CuAlO2 (copper aluminum oxide) (No. 166), temperature: 300, mass of: Cu, mass: 16.0 by Boltzmann equation in PET-MAD, on a structure that the potential relaxed and DFT didn't, with Cu's mass set to 16 => off-diagonal share of the phonon thermal conductivity at 300 K (BTE, machine-learned force field, mass of one atomic species changed) 0.30 %, MLP-BTE ratio of four-phonon to total scattering for heat-conducting modes at T = 300 K, with the mass of one atomic species altered 8.6 %, mean free path above which phonons carry half of the heat at 300 K (Boltzmann transport equation, machine-learned potential, altered mass for one element) 60.6 nm, κL along a at 300 K (MLIP + BTE, one element's mass changed) 54.52 W/mK, b-axis lattice thermal conductivity κ_lat at 300 K with mass substitution on one element (machine-learned interatomic potential, phonon BTE) 54.52 W/mK, lattice thermal conductivity along the c axis at 300 K (BTE, machine-learning potential) with the atomic mass of one element changed 75.61 W/mK